1. Y3RuIn (Pm-3m): the RPA on formation and cohesion (on r²SCAN's orbitals) (remark: from fcc In) formation energy by the RPA -0.12 eV per atom
2. AlN2Zr3 (P63/mmc): the RPA on formation and cohesion (on r²SCAN's orbitals) (remark: from hcp Zr) formation energy by the RPA -1.39 eV per atom
3. CoGe2Y (Cmcm): the RPA on formation and cohesion (on r²SCAN's orbitals) (remark: from ferromagnetic hcp Co) formation energy by the RPA -0.64 eV per atom
4. YCuAl (P-62m): the RPA on formation and cohesion (on r²SCAN's orbitals) formation energy by the RPA -0.52 eV per atom, cohesive energy by the RPA 4.11 eV per atom